First-principles data

When TiSiO₄ (titanium orthosilicate) in Cmmm is calculated with PET-MAD-S 1.6 (machine-learned potential), the unit cell volume is 108.8 Å³, the number of formula units Z is 2 and the volume per atom is 9.071 Å³. When dolomite-type B₂MgO₆Sn is calculated with r²SCAN+U, the unit cell volume (hexagonal axes) is 287.7 Å³, the number of atoms in the cell is 30 and the volume per atom is 9.590 Å³. We ran LDA on Hg2MgSeTe2 in P3m1 and found that its unit cell volume is 184.2 Å³ and its number of atoms in the cell is 6. We ran PBEsol on NO₄Sc in I-4 and found that its unit cell volume is 119.8 Å³ and its number of formula units Z is 2.